First-principles data

compound, space group, functional, result
Au2CuSn, "Pm, no. 6", MACE-MPA-0 (machine-learned potential), volume of the unit cell (4 atoms) 78.29 Å³
TiAlO3, R3c, PBEsol, "volume of the unit cell (hexagonal axes, 30 atoms) 284.7 Å³; volume per atom 9.490 Å³"
Ga3AlAs4, Cm, PET-MAD-S 1.6 (machine-learned potential), volume of the unit cell 365.5 Å³; number of atoms in the cell 16; volume per atom 22.85 Å³
Ba6Pt2AgAu, R3, r²SCAN, "volume of the unit cell (hexagonal axes, Z = 3) 1263 Å³"
Y2ScAlN4, "Pmm2, no. 25", PET-OMat-S (machine-learned potential), volume of the unit cell (8 atoms) 116.5 Å³
CsRbCu2F6, I422, HSE06, volume of the unit cell 327.0 Å³; number of atoms in the cell 20
NbCu, "P2/m, no. 10", vdW-DF3-opt2, volume of the unit cell 88.03 Å³; number of atoms in the cell 6
CaZn2Si2, "P4/nmm, no. 129", PET-OMAD-S (machine-learned potential), volume of the unit cell (Z = 2) 175.6 Å³